tetragonal SiGeO4 (I-4) by HSE06 => cell volume (12 atoms) 190.1 Å³